Calculations on BiCa4O6 (R3) with r2SCAN+rVV10 yield a unit cell volume (hexagonal axes, Z = 6) of 962.3 Å³ and a volume per atom of 14.58 Å³.